Q: What does r²SCAN give for TiNb2B4 (space group Immm)?
A: The shear modulus of elasticity is 226 GPa and the elastic modulus (E) is 530 GPa.